Task: estimate the DFT-r2SCAN result for tetragonal SnIn4Mg4 (space group I4/mmm, tetragonal).
Answer: average volume per atom 24 Å³ per atom

Task: estimate the MACE-MPA-0 (machine-learned potential) result for cubic AlNi2Cr (space group Pm-3m, cubic) (remark: not the ground state).
Answer: average volume per atom 12 Å³ per atom

Q: What does r²SCAN+rVV10 give for Sr4S3 (space group R-3m)?
A: The average volume per atom is 31 Å³ per atom.

Task: estimate the r²SCAN+U result for trigonal NpNiErO6 (space group P-31c, trigonal).
Answer: average volume per atom 13 Å³ per atom

Task: estimate the DFT-r2SCAN result for DyWO4 (space group Cmmm).
Answer: average volume per atom 13 Å³ per atom

Task: estimate the PET-OMAD-S (machine-learned potential) result for trigonal ordered SnHg2Se2.5Te0.5 (space group P3m1, trigonal).
Answer: average volume per atom 31 Å³ per atom

Q: What does r²SCAN+rVV10 give for monoclinic SnCd5Cs2Se8 (space group Cc, monoclinic)?
A: The average volume per atom is 32 Å³ per atom.

Task: estimate the DFT-r2SCAN result for MgNi8 (space group I4/mmm).
Answer: average volume per atom 11 Å³ per atom

Q: What does DFT-r2SCAN give for rhombohedral Zn4Be7Ni (space group R-3m, rhombohedral)?
A: The average volume per atom is 10 Å³ per atom.

Q: What does DFT-r2SCAN give for monoclinic FeCrSc2Si2C (space group Cm, monoclinic)?
A: The average volume per atom is 14 Å³ per atom.

Q: What does DFT-r2SCAN give for cubic Mo2TaHf (space group Fm-3m, cubic)?
A: The average volume per atom is 17 Å³ per atom.

Task: estimate the DFT-r2SCAN result for orthorhombic Mo2V3B6 (space group Cmmm, orthorhombic).
Answer: average volume per atom 9 Å³ per atom